Simulation summary

Formula & Symmetry & Theory & Remark & Result \\
\hline
BaSn₂Te₂S & Pmn2₁, #31 & r2SCAN meta-GGA & - & cell volume 397.9 Å³; number of atoms in the cell 12; volume per atom 33.16 Å³ \\
Sn₄S₇O & R3m, #160 & DFT (PBEsol) & - & cell volume (hexagonal axes, 36 atoms) 791.6 Å³ \\
FeRu₂Ir₈ & Cm, #8 & DFT (PBEsol) & not the ground state & cell volume 300.5 Å³; number of atoms in the cell 22 \\
Hf₈ON₂ & C2/m, #12 & r2SCAN meta-GGA & - & cell volume 368.3 Å³; number of atoms in the cell 22 \\
Ga₂InP₃ & P3m1, #156 & r2SCAN meta-GGA & - & cell volume 133.3 Å³; number of atoms in the cell 6; volume per atom 22.22 Å³ \\
CsRb₂KH₄ & P4/mmm, #123 & r2SCAN meta-GGA & - & cell volume (8 atoms) 221.9 Å³ \\
Cu3Ni2AgIn2 & R3m & BEEF-vdW & - & cell volume (hexagonal axes, Z = 3) 362.3 Å³; volume per atom 15.10 Å³ \\
Pd₂PtB₂ & C2, #5 & PET-OMat-S (machine-learned potential) & - & cell volume (Z = 4) 243.1 Å³; volume per atom 12.15 Å³ \\
MnFeCoSi & F-43m & r2SCAN meta-GGA & - & cell volume 172.2 Å³; number of atoms in the cell 16 \\
Al₂ZrS₅ & I4̄m2, #119 & r²SCAN+rVV10 & - & cell volume 2592 Å³; number of atoms in the cell 128 \\
ScPt₂ & I4/mmm, #139 & r2SCAN meta-GGA & - & cell volume 101.6 Å³; number of atoms in the cell 6 \\
CsRbPdBr₅Cl & Imm2, #44 & rev-vdW-DF2 & - & cell volume 574.1 Å³; number of atoms in the cell 18 \\